DFT results

According to r²SCAN, ThZr₂Sn [#63] has a colour CIELAB (L*) of 78, a colour CIELAB (a*) of 2, a colour CIELAB (b*) of 1 and a colour CIELAB (C*) of 2.
According to PBEsol, KRbMg₂As₂ [#99] (remark: doubtful) has a static dielectric constant of 12.0.
According to r2SCAN+rVV10, Ag₂SnSbS₄ [#31] has a computed band gap with spin-orbit coupling of 0.00 eV.
At the r2SCAN+rVV10 level, the (110) face of CuHg₂AlTe₄ [#31] (terminated by Al over Te) shows a tensile surface stress averaged over directions of 0.4 N/m.
According to r²SCAN, VWNiIr [Pmmm] has a field gradient Vzz (V) of 2.68 ×10²¹ V/m², a field gradient's asymmetry (V) of 0.87, a quadrupole coupling size (V) of 3.37 MHz and a highest NQR line (V) of 0.663 MHz.
According to r²SCAN, the (101) surface of AgMg2InS4 [I-42m] (ending in half a plane of Ag over S) has a surface energy of 0.63 J/m².
According to HSE06, Sr2MnAlO5 [Ima2] has a computed least direct gap of 2.99 eV.
According to r²SCAN, Mg₂Zr₃Rh₃ [#193] has a shear modulus of 36.0 GPa, a Young's modulus of 98.7 GPa, a Poisson ratio of 0.37, a density of 7.24 g/cm³, a hydrostatic bulk modulus of 127 GPa and a universal anisotropy index of 0.18.
At the r2SCAN+rVV10 level, Fm-3m Xe(110) on F-43m ZnTe(110) shows a work of separation of 0.203 J/m², a shortest distance across of 3.56 Å and an interface dipole of -0.403 eV.
At the RPBE level, the (001) face of La₃IrPt [#12] shows an adsorption energy of O by RPBE of -2.42 eV.
At the r²SCAN level, LiGd2OsO6 [P21/c] shows a Curie Weiss temperature of -58 K.
According to HSE06+SOC, p-type transport in CaRhF₅ [#15] (remark: The holes are so heavy that they may hop rather than move in bands, which the calculation assumes) has a Seebeck coefficient at 600 K (doping 1e+18 per cm³) of 812 μV/K, a Seebeck coefficient at 600 K (doping 1e+19 per cm³) of 613 μV/K, a Seebeck coefficient at 600 K (doping 1e+20 per cm³) of 415 μV/K and a Seebeck coefficient at 600 K (doping 1e+21 per cm³) of 214 μV/K.